crystal & symmetry & case & theory & DMFT band gap in the paramagnetic phase [eV] & largest long-lived local moment along one axis in paramagnetic DMFT [μ_B] & maximum root-mean-square z component of the instantaneous local moment in DMFT [μ_B] \\
\hline
Fe$_4$O$_7$Sr$_3$ & Cmmm & double counting: following, kelvin: 600 & PBEsol+DMFT at 600 K, paramagnetic & 1.7 & 3.8 & 3.85 \\
Cl$_5$K$_2$Mn & P4/mmm & double counting: following, kelvin: 600 & PBEsol+DMFT at 600 K, paramagnetic & 0.0 & 4.1 & 4.15 \\
KNiO$_2$ & C2/m & double counting: following, kelvin: 600 & PBEsol+DMFT at 600 K, paramagnetic & 1.7 & 1.1 & 1.35 \\
wadsleyite-type GeMn$_2$O$_4$ & - & double counting: following, kelvin: 600 & PBEsol+DMFT at 600 K, paramagnetic & 2.5 & 4.9 & 4.87 \\